Computed values

| Formula | Space group | Theory | Remark | Result |
|---|---|---|---|---|
| S1 Se1 Te2 Zr2 | Imm2, orthorhombic | GGA-PBEsol | - | volume of the unit cell 335.3 Å³; number of formula units Z 2 |
| Al2 As3 Ga2 P1 | P3m1, trigonal | HSE | - | volume of the unit cell 178.4 Å³; number of formula units Z 1 |
| Ru4CoAl3 | P4/mmm | MACE-MPA-0 (machine-learned potential) | not the ground state | volume of the unit cell (Z = 1) 106.7 Å³; volume per atom 13.34 Å³ |
| Mo1 Nb1 O2 | Pmn2₁, orthorhombic | r²SCAN | - | volume of the unit cell (Z = 10) 507.2 Å³; volume per atom 12.68 Å³ |
| O6 Pb1 Sr1 Ta2 | Fm3̄m, cubic | GGA-PBE | - | volume of the unit cell 540.6 Å³; number of formula units Z 4 |
| C7 Nb5 Ta2 | C2/m, monoclinic | GGA-PBE | - | volume of the unit cell (28 atoms) 313.1 Å³; volume per atom 11.18 Å³ |
| Ti4ZrCu | P4/mmm | SevenNet-l3i5 (machine-learned potential) | doubtful: it relaxed to a cell whose proportions differ from the given one's by over 8% | volume of the unit cell 104.7 Å³; number of formula units Z 1 |
| B1 Be1 Co1 | Pnma, orthorhombic | r²SCAN | - | volume of the unit cell (12 atoms) 97.68 Å³; volume per atom 8.140 Å³ |
| As2 Fe1 O6 Ru1 | R3m, rhombohedral | PET-OMat-S (machine-learned potential) | - | volume of the unit cell (hexagonal axes) 422.5 Å³; number of atoms in the cell 30; volume per atom 14.08 Å³ |
| Be2 Bi1 I1 | P3m1, trigonal | r2SCAN+D3(BJ) | - | volume of the unit cell (4 atoms) 107.6 Å³ |
| hcp Ar | P63/mmc | HSE06+D3 | - | volume of the unit cell 84.95 Å³; number of atoms in the cell 2; volume per atom 42.47 Å³ |
| Al1 As5 Ga2 Y2 | R3m, rhombohedral | PET-MAD-S 1.6 (machine-learned potential) | - | volume of the unit cell (hexagonal axes) 812.4 Å³; number of formula units Z 3; volume per atom 27.08 Å³ |
| body-centered cubic Ti | - | LAK | - | volume of the unit cell (2 atoms) 36.00 Å³ |
| Au8 Mn1 Ti3 | Immm, orthorhombic | GGA-PBEsol | doubtful: it relaxed to a cell whose proportions differ from the given one's by over 8% | volume of the unit cell 393.5 Å³; number of formula units Z 2 |
| Ga3 In1 Sb4 | P4̄3m, cubic | r²SCAN | - | volume of the unit cell 243.1 Å³; number of atoms in the cell 8 |
| Ga2Al2SbPAs2 | Fmm2 | r²SCAN | - | volume of the unit cell 755.1 Å³; number of formula units Z 4; volume per atom 23.60 Å³ |
| Br4 Cl2 Na2 Nb1 | C2/m, monoclinic | r²SCAN | - | volume of the unit cell 518.4 Å³; number of atoms in the cell 18; volume per atom 28.80 Å³ |
| Ag5 Pd1 | R32, rhombohedral | r2SCAN+D3(BJ) | - | volume of the unit cell (hexagonal axes) 295.9 Å³; number of formula units Z 3 |
| Ca2 Hf1 O6 Ru1 | C2/m, monoclinic | vdW-DF2 | - | volume of the unit cell (Z = 2) 261.9 Å³ |
| Ag1 Ba1 Fe1 Na1 O8 V2 | P3m1, trigonal | MACE-MPA-0 (machine-learned potential) | - | volume of the unit cell 204.2 Å³; number of formula units Z 1 |
| Nd1 Ni1 Si3 | I4mm, tetragonal | PBEsol+U | - | volume of the unit cell (Z = 2) 160.5 Å³ |
| Cu1 Ta2 W2 | I4/mmm, tetragonal | r2SCAN+rVV10 | - | volume of the unit cell 157.9 Å³; number of atoms in the cell 10; volume per atom 15.79 Å³ |
| Bi1 F6 K1 Na2 | Pmn2₁, orthorhombic | r²SCAN | - | volume of the unit cell 274.2 Å³; number of formula units Z 2 |
| Ge1 S1 Sn1 Te3 | P1, triclinic | PBEsol+D3 | - | volume of the unit cell (6 atoms) 183.1 Å³ |